DFT results

We ran r2SCAN on Ni2ScSi2 (space group I4/mmm) and found that its α_sol (flat surface) is 42 %, its −Re(ε)/Im(ε) at a wavelength of 633 nm is 0.08, its R(633 nm) is 48 %, its reflectance difference between polarizations at 633 nm is 11 points and its plasma frequency anisotropy ωp,mid/ωp,max along the principal axes is 0.72.